First-principles data

| Crystal | Space group | Method | Lowest optical phonon at the zone centre (negative if imaginary) [cm⁻¹] |
|---|---|---|---|
| In4SnO8 | C2/m, monoclinic | GGA-PBEsol | 61.43 |